crystal & space group & case & functional & remark & result \\
\hline
Sc4IrGa12 & Im-3m & - & ab initio molecular dynamics (r²SCAN, at a learned potential's melting point) & - & volume of the crystal at the calculated melting point, by ab initio dynamics 18.00 Å³ per atom \\
Al4(P2S6)3 & C2 & S vacancy, site 4c at 0.08 0.02 0.76, in the growth that favours it most & r²SCAN+rVV10 with HSE06 band edges & further charges may be stable & formation energy with Fermi level at valence band top (charge +2) 0.09 eV; formation energy with Fermi level at valence band top (charge +1) 0.08 eV; formation energy with Fermi level at valence band top (charge 0) 0.56 eV \\
TiTaF7 & I4mm & - & r²SCAN+U+rVV10 & - & largest atomic moment 0.68 μB; magnetisation 0.00 T; lead of parallel spins over the best other order -149 meV per magnetic atom \\
Ba2YInSe5 & Cmc2_1 & (100) face, outermost layer a half layer of Ba2YInSe5, subsurface Ba2YInSe5, from the bulk band edges & r²SCAN+rVV10 & - & surface electron affinity 3.45 eV \\
Ag3TiS4 & I-42m & - & r²SCAN & - & field gradient Vzz (Ti) 0.20 ×10²¹ V/m²; field gradient's asymmetry (Ti) 0.00; quadrupole coupling size (Ti) 1.18 MHz; highest NQR line (Ti) 0.254 MHz; field gradient Vzz (S) -4.36 ×10²¹ V/m²; field gradient's asymmetry (S) 0.05 \\
Gd2Te5 & Cmcm & (010) face & r²SCAN & - & surface energy 0.05 J/m2 \\
Bi14O16(SO2)(SO4)4 & C2 & - & r²SCAN & - & non-polar reference's energy above the crystal 61.4 meV/atom \\
NaPaOSe2 & Cmcm & - & r²SCAN shifted to the HSE06 gap & - & refractive index at long wavelengths 2.71; electronic permittivity 7.34; refractive index at 589 nm 3.34; birefringence at long wavelengths 0.694; birefringence at 589 nm 1.360; onset of direct absorption at 1 per μm 1.74 eV \\
AlSnO(BO3) & Pnma & 300 K & r²SCAN & - & median free path (heat carriers) 63 nm; median speed (heat carriers) 3.3 km/s; median lifetime (heat carriers) 17 ps \\
Mn3B7O13F & R3c & - & r²SCAN+U & - & rms displacement at 298 K (Mn, c) 0.083 Å; rms displacement at 298 K (Mn, perpendicular to c) 0.075 Å; rms displacement at 298 K (B, c) 0.067 Å; rms displacement at 298 K (B, perpendicular to c) 0.061 Å; rms displacement at 298 K (O, c) 0.072 Å; rms displacement at 298 K (O, perpendicular to c) 0.066 Å \\
CaZn6Ga2 & P4/mmm & - & r²SCAN & - & states at the Fermi level per eV per atom of its element (Ca 3d) 0.26; states at the Fermi level per eV per atom of its element (Zn 3d) 0.008; states at the Fermi level per eV per atom of its element (Ga 4s) 0.061; states at the Fermi level per eV per atom of its element (Ga 4p) 0.35 \\
Al3BC3 & P6_3cm & aluminum vacancy, 6c position, (x, y, z) = (0.35, 0, 0.89) & HSE06 & further charges may be stable & transition level above valence band (-2/-3) 1.37 eV; transition level below conduction band (-2/-3) 1.20 eV \\
Pm-3m LaPd3(100) on P212121 Rb2S5(001) & - & - & r²SCAN+rVV10 with HSE06 band edges & this method failed a lab check: a barrier's change between two metals on one substrate & electron barrier 1.19 eV; hole barrier 1.57 eV \\
AgRhS2 & R-3m & p-type carriers & r²SCAN + SOC & The undoped crystal's own electrons and holes change the coefficient by 10 μV/K or more up to 10¹⁸ per cm³ at 600 K and up to 10¹⁹ at 900 K, and the second set's often at heavier doping and lower temperature too. Those values, of which some even have their sign reversed, hang on the gap, and on giving electrons and holes the same relaxation time. r2SCAN usually makes a gap too narrow. HSE06 gives these bands a gap of 1.64 eV & Seebeck coefficient at 900 K (doping 1e+18 per cm³) -244 μV/K; Seebeck coefficient at 900 K (doping 1e+19 per cm³) 489 μV/K; Seebeck coefficient at 900 K (doping 1e+20 per cm³) 433 μV/K; Seebeck coefficient at 900 K (doping 1e+21 per cm³) 240 μV/K \\
α-elemental nitrogen & Pa-3 & under 3 GPa & vdW-DF3-opt1 & doubtful: the result may have an error that comes from the set-up or the analysis & lowest optical phonon at the zone centre (negative if imaginary) 34.54 cm⁻¹ \\
Nb3Cu2 & I4/mmm & under 4 GPa & MACE-MPA-0 (machine-learned potential) & - & lowest optical phonon at the zone centre (negative if imaginary) 101.6 cm⁻¹ \\
ScMn6Ge6 & P6/mmm & (0001) face & r²SCAN & - & surface energy 1.57 J/m2 \\
CuBSe2 & Pna2_1 & - & r²SCAN & - & energy above hull 44 meV/atom; cohesive energy 3.97 eV/atom; density 5.69 g/cm³ \\
Y6In2GaP3 & C2/m & - & r²SCAN & - & lowest optical phonon at the zone centre (negative if imaginary) 50.05 cm⁻¹ \\
YRuGa & Pnma & - & r²SCAN & metallic, and in good metals electrons carry most of the heat & bulk over shear modulus 3.11; longitudinal sound speed 4.66 km/s; transverse sound speed 2.21 km/s; mean sound speed 2.49 km/s; Debye temperature 278 K; minimum lattice thermal conductivity 0.71 W/(m K) \\
GaAl5As6 & C222 & - & r²SCAN & - & lowest optical phonon at the zone centre (negative if imaginary) 89.59 cm⁻¹; mean lattice thermal conductivity at 300 K 47.38 W/(m K); mean lattice thermal conductivity at 300 K with a single isotope of each element 47.91 W/(m K) \\
Ca(SH)I & P6_3mc & - & r²SCAN+rVV10 & - & electron mass (in the ab plane) 0.58 m_e; electron mass (along c) 1.4 m_e \\
Y2W2O7 & C2/m & - & r²SCAN+U & - & mean phonon frequency (Y) 168 cm-1; mean phonon frequency (W) 172 cm-1; mean phonon frequency (O) 438 cm-1 \\
half-Heusler MnAuSn & - & (100) face, outermost layer a half layer of Au, subsurface MnSn & r²SCAN & - & work function 4.43 eV \\